| compound | symmetry | theory | result |
|---|---|---|---|
| Mg2Cd3ZnS6 | P-4m2, No. 115 | PET-MAD-S 1.6 (machine-learned potential) | conventional cell volume 280.7 Å³; number of formula units Z 1 |
| GdYMn2Fe2Si4 | C222, No. 21 | SevenNet-l3i5 (machine-learned potential) | conventional cell volume (Z = 2) 311.0 Å³ |
| ScTi2B2O2 | R-3m, No. 166 | r²SCAN+rVV10 | conventional cell volume (hexagonal axes) 200.8 Å³; number of formula units Z 3 |
| BaSrZrTaO6 | F-43m | MACE-MPA-0 (machine-learned potential) | conventional cell volume (Z = 4) 575.4 Å³ |
| Rh2PtCu2Al3 | Cmm2, No. 35 | DFT-PBEsol | conventional cell volume 213.3 Å³; number of formula units Z 2 |
| Ti4PdCu | Cmmm, No. 65 | DFT-r2SCAN | conventional cell volume 188.4 Å³; number of atoms in the cell 12 |
| FrAgS | Cmcm, No. 63 | r²SCAN+D3(BJ) | conventional cell volume (12 atoms) 411.0 Å³ |
| SnTe2 | I4/mmm, No. 139 | r²SCAN+rVV10 | conventional cell volume (Z = 4) 378.9 Å³ |